DFT results

Formula	Symmetry	Theory	Result
CdF6K2Ni	Fm-3m	DFT-HSE06	sizes of the largest moments within atomic spheres (Ni) 1.76 μB
CoFe3Cr2(PO4)6	R3	DFT-HSE06	sizes of the largest moments within atomic spheres (Fe) 4.01 μB; sizes of the largest moments within atomic spheres (Co) 3.10 μB; sizes of the largest moments within atomic spheres (Cr) 2.54 μB; sizes of the largest moments within atomic spheres (O) 0.11 μB